| Crystal | Space group | Theory | Result |
|---|---|---|---|
| SrPt3O6 | Cmmm | r²SCAN | n-type DOS effective mass 2.3 m_0; electron effective density of states (Nc) at 300 K 8.5e+19 per cm³; energy separation between the two lowest conduction bands 0.23 eV; valence-band hole effective mass 0.95 m_0; valence band DOS mass 4.5 m_0; effective density of states at the valence band edge at 300 K 2.4e+20 per cm³ |
| PbTeF6 | P21/c | r²SCAN | n-type DOS effective mass 4.4 m_0; electron effective density of states (Nc) at 300 K 2.3e+20 per cm³; energy separation between the two lowest conduction bands 0.00 eV; valence-band hole effective mass 2.5 m_0; valence band DOS mass 3.2 m_0; effective density of states at the valence band edge at 300 K 1.4e+20 per cm³ |
| SrTi(BO3)2 | R-3 | r²SCAN | n-type DOS effective mass 4.8 m_0; electron effective density of states (Nc) at 300 K 2.7e+20 per cm³; energy separation between the two lowest conduction bands 0.12 eV; valence-band hole effective mass 2.4 m_0; valence band DOS mass 5.8 m_0; effective density of states at the valence band edge at 300 K 3.5e+20 per cm³ |
| CsTl2MgCl5 | Immm | r²SCAN+rVV10 | n-type DOS effective mass 1.3 m_0; electron effective density of states (Nc) at 300 K 3.7e+19 per cm³; energy separation between the two lowest conduction bands 0.22 eV; valence-band hole effective mass 0.87 m_0; valence band DOS mass 1.4 m_0; effective density of states at the valence band edge at 300 K 4.1e+19 per cm³ |
| Cs2US3 | C2/m | r²SCAN+rVV10 | n-type DOS effective mass 10 m_0; electron effective density of states (Nc) at 300 K 8.1e+20 per cm³; gap to the next-higher conduction band in the same spin channel 0.02 eV; valence-band hole effective mass 5.3 m_0; valence band DOS mass 9.3 m_0; effective density of states at the valence band edge at 300 K 7.1e+20 per cm³ |
| BaIn2(P2O7)2 | C2/c | r²SCAN | n-type DOS effective mass 0.51 m_0; electron effective density of states (Nc) at 300 K 9.1e+18 per cm³; energy separation between the two lowest conduction bands 1.15 eV; valence-band hole effective mass 6.3 m_0; valence band DOS mass 7.1 m_0; effective density of states at the valence band edge at 300 K 4.7e+20 per cm³ |
| Tl3AtBr2 | Immm | r²SCAN+rVV10 | n-type DOS effective mass 0.71 m_0; electron effective density of states (Nc) at 300 K 1.5e+19 per cm³; energy separation between the two lowest conduction bands 0.97 eV; valence-band hole effective mass 0.38 m_0; valence band DOS mass 0.73 m_0; effective density of states at the valence band edge at 300 K 1.6e+19 per cm³ |
| C18H12Dy2O14 | P-1 | r²SCAN+rVV10 | n-type DOS effective mass 3.1 m_0; electron effective density of states (Nc) at 300 K 1.3e+20 per cm³; energy separation between the two lowest conduction bands 0.22 eV; valence-band hole effective mass 33 m_0; valence band DOS mass 15 m_0; effective density of states at the valence band edge at 300 K 1.5e+21 per cm³ |
| NaGaOS | Pmc2_1 | r²SCAN | n-type DOS effective mass 0.31 m_0; electron effective density of states (Nc) at 300 K 4.4e+18 per cm³; energy separation between the two lowest conduction bands 1.77 eV; valence-band hole effective mass 2.0 m_0; valence band DOS mass 3.5 m_0; effective density of states at the valence band edge at 300 K 1.7e+20 per cm³ |
| RaCo2(PO4)2·H2O | C2 | r²SCAN+U | n-type DOS effective mass 29 m_0; electron effective density of states (Nc) at 300 K 3.9e+21 per cm³; gap to the next-higher conduction band in the same spin channel 0.03 eV; valence-band hole effective mass 20 m_0; valence band DOS mass 13 m_0; effective density of states at the valence band edge at 300 K 1.2e+21 per cm³ |
| LaGdO2I2 | P4mm | r²SCAN+rVV10 | n-type DOS effective mass 17 m_0; electron effective density of states (Nc) at 300 K 1.8e+21 per cm³; gap to the next-higher conduction band in the same spin channel 0.02 eV; valence-band hole effective mass 0.91 m_0; valence band DOS mass 4.6 m_0; effective density of states at the valence band edge at 300 K 2.5e+20 per cm³ |
| SrGa2P2 | P2_1/c | r²SCAN | n-type DOS effective mass 1.0 m_0; electron effective density of states (Nc) at 300 K 2.5e+19 per cm³; energy separation between the two lowest conduction bands 0.02 eV; valence-band hole effective mass 0.87 m_0; valence band DOS mass 2.0 m_0; effective density of states at the valence band edge at 300 K 7.2e+19 per cm³ |
| Cu2ZnSiTe2S2 | Fmm2 | r²SCAN | n-type DOS effective mass 0.33 m_0; electron effective density of states (Nc) at 300 K 4.7e+18 per cm³; energy separation between the two lowest conduction bands 1.57 eV; valence-band hole effective mass 0.51 m_0; valence band DOS mass 0.88 m_0; effective density of states at the valence band edge at 300 K 2.1e+19 per cm³ |
| C4H6N2O | C2/c | r²SCAN+rVV10 | n-type DOS effective mass 5.5 m_0; electron effective density of states (Nc) at 300 K 3.2e+20 per cm³; energy separation between the two lowest conduction bands 0.00 eV; valence-band hole effective mass 2.7 m_0; valence band DOS mass 2.7 m_0; effective density of states at the valence band edge at 300 K 1.1e+20 per cm³ |
| TlIn4Cl5 | I4/m | r²SCAN+rVV10 | n-type DOS effective mass 0.81 m_0; electron effective density of states (Nc) at 300 K 1.8e+19 per cm³; energy separation between the two lowest conduction bands 0.81 eV; valence-band hole effective mass 0.39 m_0; valence band DOS mass 0.97 m_0; effective density of states at the valence band edge at 300 K 2.4e+19 per cm³ |
| Tl2HgZrCl6 | R3 | r²SCAN+rVV10 | n-type DOS effective mass 10 m_0; electron effective density of states (Nc) at 300 K 8.4e+20 per cm³; energy separation between the two lowest conduction bands 0.00 eV; valence-band hole effective mass 7.6 m_0; valence band DOS mass 7.6 m_0; effective density of states at the valence band edge at 300 K 5.3e+20 per cm³ |
| CsZn4(BO3)(PO4)2 | P2_1/m | r²SCAN | n-type DOS effective mass 0.49 m_0; electron effective density of states (Nc) at 300 K 8.5e+18 per cm³; energy separation between the two lowest conduction bands 0.61 eV; valence-band hole effective mass 8.0 m_0; valence band DOS mass 8.5 m_0; effective density of states at the valence band edge at 300 K 6.2e+20 per cm³ |
| BaIn2ThCl8 | Pmmm | r²SCAN+rVV10 | n-type DOS effective mass 9.7 m_0; electron effective density of states (Nc) at 300 K 7.6e+20 per cm³; energy separation between the two lowest conduction bands 0.08 eV; valence-band hole effective mass 1.4 m_0; valence band DOS mass 1.5 m_0; effective density of states at the valence band edge at 300 K 4.4e+19 per cm³ |
| NpB2O6 | C2 | r²SCAN+rVV10 | n-type DOS effective mass 37 m_0; electron effective density of states (Nc) at 300 K 5.5e+21 per cm³; gap to the next-higher conduction band in the same spin channel 0.35 eV; valence band DOS mass 28 m_0; effective density of states at the valence band edge at 300 K 3.7e+21 per cm³; separation of the two highest valence bands in the VBM spin channel 1.06 eV |
| Na2AcScTe4 | P2/m | r²SCAN+rVV10 | n-type DOS effective mass 1.1 m_0; electron effective density of states (Nc) at 300 K 2.8e+19 per cm³; energy separation between the two lowest conduction bands 0.06 eV; valence-band hole effective mass 0.62 m_0; valence band DOS mass 0.81 m_0; effective density of states at the valence band edge at 300 K 1.8e+19 per cm³ |
| Sr4BiSbBr2 | P2/m | r²SCAN+rVV10 | n-type DOS effective mass 0.28 m_0; electron effective density of states (Nc) at 300 K 3.7e+18 per cm³; energy separation between the two lowest conduction bands 0.07 eV; valence-band hole effective mass 1.2 m_0; valence band DOS mass 1.5 m_0; effective density of states at the valence band edge at 300 K 4.6e+19 per cm³ |
| C24H26O6S2 | P-1 | r²SCAN+rVV10 | n-type DOS effective mass 5.0 m_0; electron effective density of states (Nc) at 300 K 2.8e+20 per cm³; energy separation between the two lowest conduction bands 0.70 eV; valence-band hole effective mass 6.1 m_0; valence band DOS mass 7.7 m_0; effective density of states at the valence band edge at 300 K 5.3e+20 per cm³ |
| NaTaTeO6 | P-31c | r²SCAN | n-type DOS effective mass 1.2 m_0; electron effective density of states (Nc) at 300 K 3.3e+19 per cm³; energy separation between the two lowest conduction bands 0.00 eV; valence-band hole effective mass 6.2 m_0; valence band DOS mass 18 m_0; effective density of states at the valence band edge at 300 K 1.9e+21 per cm³ |
| β-lithium orthotantalate | C2/c | r²SCAN | n-type DOS effective mass 2.7 m_0; electron effective density of states (Nc) at 300 K 1.1e+20 per cm³; energy separation between the two lowest conduction bands 0.00 eV; valence-band hole effective mass 4.5 m_0; valence band DOS mass 9.0 m_0; effective density of states at the valence band edge at 300 K 6.8e+20 per cm³ |